Computed values

Calculations on a (010)-oriented orthorhombic Cs2SiAs2 surface (Ibam) (top layer Cs, then As, from the bulk band edges) with r2SCAN+rVV10 yield a surface electron affinity of 0.74 eV.

Calculations on tetragonal LiFe2F6 (P42nm) with r2SCAN+U yield an electrons per atom (filled shells, Fe 3d) of 5.8, a band centre from the valence band top (filled shells, Fe 3d) of -5.47 eV, an electrons per atom (filled shells, F 2p) of 5.7 and a band centre from the valence band top (filled shells, F 2p) of -5.22 eV.

Calculations on trigonal Al4TeSe2S (P3m1) with SevenNet-l3i5+D3(BJ) (machine-learned potential) (remark: without LO-TO splitting) yield a highest zone-center phonon frequency of 516 cm⁻¹.

With r2SCAN, we obtain for monoclinic Sr2ScSbO6 (P21/c) a rms displacement along one axis (Sb, 0 K) of 2.7 pm and a rms displacement along one axis (Sb, 300 K) of 4.9 pm.